Calculated properties

Q: What does r2SCAN+rVV10 give for CsZn2SbBr8 (space group No. 148)?
A: The energy above the convex hull is 41 meV per atom, the cohesive energy (E_coh) is 2.63 eV per atom, the calculated density is 4.47 g/cc and the E_form (SOC) is -1.057 eV per atom.

Q: What does r2SCAN+rVV10 give for AgOF2 (space group No. 5)?
A: The ΔHf is -0.94 eV per atom.

Task: estimate the r2SCAN result for V3ZnN (space group Cmcm).
Answer: ε1 at 633 nm 1.4 and dielectric loss factor ε″ at 633 nm wavelength 25

Task: estimate the r2SCAN result for Y2Ag3Au2 (space group No. 65).
Answer: ħω_p (intraband, unscreened) 4.55 eV, smallest eigenvalue of the unscreened plasma frequency tensor 4.30 eV, energy of the lowest-lying plasmon 10.80 eV, Q_LSP (−ε′/ε″) at 633 nm 0.29, fraction of incident sunlight absorbed by an opaque specimen 40 % and visible light transmittance of a 10 nm film 30 %

Task: estimate the r2SCAN result for CaMg5Au6 (space group P2/m).
Answer: D(EF) with spin-orbit interaction 0.29 per eV per atom

Task: estimate the SevenNet-0 (machine-learned potential) result for Sr2B2SiO7 (space group No. 113).
Answer: K0 128 GPa

Task: estimate the r2SCAN result for Ga2Se2S (space group No. 9).
Answer: mean on-site force constant Φii of Ga 165 N/m, mean on-site force constant Φii of Se 135 N/m and mean on-site force constant Φii of S 145 N/m

Task: estimate the HSE06 with spin–orbit coupling result for holes in Mg2AsN3 (space group No. 36).
Answer: peak thermoelectric power factor per relaxation time at 300 K 20 ×10¹⁰ W/(m K² s), peak thermoelectric power factor per relaxation time at 600 K 52 ×10¹⁰ W/(m K² s) and peak thermoelectric power factor per relaxation time at 900 K 67 ×10¹⁰ W/(m K² s)

Task: estimate the r2SCAN result for CaSiP2 (space group No. 15).
Answer: energy above the convex hull 24 meV per atom, cohesive energy (E_coh) 4.18 eV per atom and calculated density 2.53 g/cc

Task: estimate the PBEsol result for Ga3AlSbAs3 (space group No. 38).
Answer: ΔHf -0.27 eV per atom

Task: estimate the HSE06 result for KGdMnSe3 (space group No. 63).
Answer: theoretical smallest direct band-gap energy Eg,dir 2.96 eV

Task: estimate the r2SCAN and r2SCAN+rVV10 result for Al2BiAs (space group No. 122) (remark: signs depend on the cell's orientation).
Answer: electronic contribution to the Pockels coefficient r41 1.97 pm/V and electronic contribution to the Pockels coefficient r63 1.99 pm/V